DFT results

compound  method  result
cubic FeNi3(110) on a hexagonal AlN(11-20) substrate  r²SCAN+rVV10  shortest distance across 1.97 Å; interface dipole 0.04 eV
cubic Mo3Si(110) on a tetragonal AlInP2(100) [zincblende (110)] substrate  r²SCAN+rVV10  shortest distance across 2.37 Å; interface dipole -0.827 eV
hexagonal Ti(0001) on an orthorhombic ZnSiN2(010) substrate, lattice match 2  r²SCAN+rVV10  shortest distance across 2.02 Å; interface dipole 0.460 eV
orthorhombic CrB(010) on a zinc-blende AlSb(100) substrate  r²SCAN+rVV10  shortest distance across 2.21 Å; interface dipole -0.71 eV
WC-type MoP(10-10) on a rhombohedral TlBiTe2(10-14) substrate  r²SCAN+rVV10  shortest distance across 2.61 Å; interface dipole 1.01 eV
tetragonal NbPd3(001) on a rhombohedral LaAlO3(01-12) substrate  r²SCAN+rVV10  shortest distance across 1.92 Å
bcc Mo(100) on a rhombohedral GaF3(01-12) substrate  r²SCAN+rVV10  shortest distance across 2.17 Å; interface dipole -3.36 eV
rhombohedral Sb(0001) on a trigonal MgI2(0001) substrate, lattice match 2  r²SCAN+rVV10  shortest distance across 3.89 Å; interface dipole 0.209 eV
Pm-3m NdZn(110) on R-3m BaSiF6(11-20)  r²SCAN+rVV10  shortest distance across 2.56 Å; interface dipole 0.72 eV
tetragonal Ta2B(001) on a cubic CrN(100) substrate  r²SCAN+rVV10  shortest distance across 2.17 Å; interface dipole 1.28 eV
hexagonal NiSb(10-10) on a tetragonal NiF2(110) substrate  r²SCAN+rVV10  shortest distance across 2.20 Å; interface dipole -1.15 eV
rock-salt TbAs(100) on a tetragonal BaZrN2(001) substrate  r²SCAN+rVV10  shortest distance across 2.63 Å; interface dipole 3.12 eV
orthorhombic YGe(001) on a cubic BP(110) substrate  r²SCAN+rVV10  shortest distance across 2.18 Å; interface dipole -2.32 eV
Fm-3m Au(111) on R-3c CaCO3(10-11)  r²SCAN+rVV10  shortest distance across 2.53 Å; interface dipole 0.626 eV
Fm-3m TbAs(100) on F-43m GaAs(110)  r²SCAN+rVV10  shortest distance across 2.49 Å; interface dipole -0.626 eV
pyrite-type CuS2(100) on an orthorhombic SrBi2Ta2O9(100) substrate  r²SCAN+rVV10  shortest distance across 2.19 Å
1T-PdTe2(0001) on an orthorhombic Cs2S3(110) substrate  r²SCAN+rVV10  shortest distance across 3.34 Å; interface dipole 1.49 eV
hexagonal WC(11-20) on a rhombohedral NiTiO3(0001) substrate  r²SCAN+rVV10  shortest distance across 1.98 Å; interface dipole 1.49 eV
cubic TiC(100) on a cubic GeTe(100) substrate  r²SCAN+rVV10  shortest distance across 2.14 Å; interface dipole 0.01 eV
L21 Co2MnAl(111) on an orthorhombic SrGa2Te4(010) substrate  r²SCAN+rVV10  shortest distance across 2.50 Å; interface dipole 1.02 eV
Immm Ti3B4(001) on Cmce P(010)  r²SCAN+rVV10  shortest distance across 2.10 Å; interface dipole -0.82 eV
bcc Mo(110) on an orthorhombic BaSiO3(001) substrate  r²SCAN+rVV10  shortest distance across 2.14 Å; interface dipole 2.83 eV
cubic MgAl2O4(100) on a monoclinic NdS2(100) substrate  r²SCAN+rVV10  shortest distance across 2.25 Å
C2/c Bi2Se3O10(11-1) on R3c LiTaO3(11-20)  r²SCAN+rVV10  shortest distance across 2.04 Å